First-principles data

| Compound | Space group | Method | Lowest optical phonon at the zone centre (negative if imaginary) [cm⁻¹] |
|---|---|---|---|
| Y4CSeS2 | P2/m | PET-MAD-S 1.6 (machine-learned potential) | 109.5 |